Simulation summary

Within DFT-r2SCAN, BaIrAl₆ (P4/mmm) is found to have an absorption of a small sphere in water (400 to 700 nm) of 18 μm²/μm³ and an absorption of a small sphere in water (700 to 1350 nm) of 6.1 μm²/μm³.
Within TASK, ZrPtSe₂Te₂ (P3m1) (uniaxial strain ε = +0.75% along [112̄0]) is found to have a theoretical band gap of 0.00 eV.